DFT results

Calculations on monoclinic NaLiZn₂Cl₆ [C2/c] with r2SCAN+rVV10 yield a nearest-neighbour bond length d(Zn–Cl) of 2.22 angstrom, a nearest-neighbour bond length d(Li–Cl) of 2.46 angstrom and a nearest-neighbour bond length d(Na–Cl) of 2.70 angstrom.
With r²SCAN, we obtain for tetragonal Ba₂Au₃InGa₄ [P4̄m2] a nearest-neighbour bond length d(Au–Ga) of 2.65 angstrom, a nearest-neighbour bond length d(In–Ga) of 2.77 angstrom and a nearest-neighbour bond length d(Ba–Ga) of 3.49 angstrom.
Calculations on monoclinic ScHf₂NbN₄ [P2/m] with r²SCAN yield a nearest-neighbour bond length d(Hf–N) of 2.21 angstrom, a nearest-neighbour bond length d(Sc–N) of 2.24 angstrom and a nearest-neighbour bond length d(Nb–N) of 2.27 angstrom.
Calculations on monoclinic C₇H₄Cl₂N₄ [P2₁/c] with r2SCAN+rVV10 yield a nearest-neighbour bond length d(C–H) of 1.08 angstrom, a shortest N–N distance of 1.29 angstrom, a nearest-neighbour bond length d(C–N) of 1.31 angstrom, a shortest C–C distance of 1.39 angstrom and a nearest-neighbour bond length d(C–Cl) of 1.72 angstrom.